Calculated properties

DFT-r2SCAN run on Al₅As₂PSe₃ in Pmm2, no. 25 finished: largest Pockels coefficient = 1.51 pm/V, largest n3r = 25.3 pm/V, largest n3r over the permittivity along the field = 2.71 pm/V